According to r2SCAN+rVV10 with HSE06 band edges, a film of LiNbO<sub>2</sub>(0001) on Ca<sub>2</sub>SnO<sub>4</sub>(010) has a valence offset (film less substrate) of 3.40 eV and a conduction offset (film less substrate) of 1.28 eV.

At the r2SCAN with HSE06 band edges level, interstitial Sn in BaSnF6 (R-3) (in the growth that favours it most) (remark: further charges may be stable) shows a formation energy with Fermi level at valence band top (charge +3) of -9.29 eV, a formation energy with Fermi level at valence band top (charge +2) of -6.62 eV and a formation energy with Fermi level at valence band top (charge 0) of 3.78 eV.